PBEsol run on rhombohedral PbSnSe2 (lead tin selenide) (R3m) finished: lowest optical phonon at the zone centre (negative if imaginary) = 52.40 cm⁻¹
EAM (force field) run on tetragonal MgZr3 intermetallic (I4/mmm), (001) biaxial strain, ε = +0.75% finished: lowest optical phonon at the zone centre (negative if imaginary) = 133.7 cm⁻¹
SevenNet-l3i5 (machine-learned potential) run on rhombohedral CaCuF6 (calcium copper fluoride) (R-3), (0001) biaxial strain, ε = +1.6% finished: lowest optical phonon at the zone centre (negative if imaginary) = 90.73 cm⁻¹
rVV10 run on HfSn2Se6 (P-3m1) finished: lowest optical phonon at the zone centre (negative if imaginary) = 16.96 cm⁻¹
r2SCAN run on orthorhombic ordered Mo0.25W0.75 (Immm), (010) biaxial strain, ε = +1% finished: lowest optical phonon at the zone centre (negative if imaginary) = 121.8 cm⁻¹
CHGNet 0.3.0 (machine-learned potential) run on rhombohedral Lu2AsBi (R-3m), (0001) biaxial strain, ε = -1.2% (remark: doubtful: it relaxed to a cell whose proportions differ from the given one's by over 8%) finished: lowest optical phonon at the zone centre (negative if imaginary) = 33.01 cm⁻¹
PET-OMat-S (machine-learned potential) run on rhombohedral AcCsSeTe (R3m), -1.6% uniaxial deformation along [0001] finished: lowest optical phonon at the zone centre (negative if imaginary) = 46.31 cm⁻¹
PBEsol run on 10H-carborundum (P3m1), -1% uniaxial deformation along [0001] finished: lowest optical phonon at the zone centre (negative if imaginary) = 90.02 cm⁻¹, mean electronic relative permittivity = 7.165, long-wavelength refractive index (mean over directions) = 2.677, birefringence (extraordinary less ordinary index) = 0.038; vs observed: unstrained SiC (phase not stated): electronic permittivity = 6.7 (approximate), refractive index = 2.64 (at 632 nm); unstrained SiC (α (4H or 6H)): size of the birefringence = 0.043 (single crystal, at 589 nm)
Stillinger-Weber (force field) run on tetragonal ordered Zn0.2Hg0.8Se (I-4m2) finished: lowest optical phonon at the zone centre (negative if imaginary) = 34.50 cm⁻¹
HISS run on rhombohedral Rb3LaCl6 (rubidium lanthanum chloride) (R-3) finished: lowest optical phonon at the zone centre (negative if imaginary) = 51.52 cm⁻¹
HSE12s run on WPt7 (Fm-3m) finished: lowest optical phonon at the zone centre (negative if imaginary) = -36.95 cm⁻¹
r2SCAN run on orthorhombic GaIn3N2As2 (Amm2) finished: lowest optical phonon at the zone centre (negative if imaginary) = 49.16 cm⁻¹
SG4 run on tetragonal ZrZnGa2 intermetallic (P4/mmm), pressure: 1.5 GPa finished: lowest optical phonon at the zone centre (negative if imaginary) = 129.5 cm⁻¹
r2SCAN run on In5As4Sb (I-4m2), +0.8% uniaxial strain along [001] finished: lowest optical phonon at the zone centre (negative if imaginary) = 37.89 cm⁻¹
HSE06 run on rhombohedral InGa3AlN5 (indium gallium aluminum nitride) (R3m), biaxially strained by +1.6% in the (0001) plane, cell otherwise fixed finished: lowest optical phonon at the zone centre (negative if imaginary) = 72.87 cm⁻¹
EAM (force field) run on cubic TiPtCu4 intermetallic (F-43m), +1.5% shear, axes [110] and [001] finished: lowest optical phonon at the zone centre (negative if imaginary) = 46.43 cm⁻¹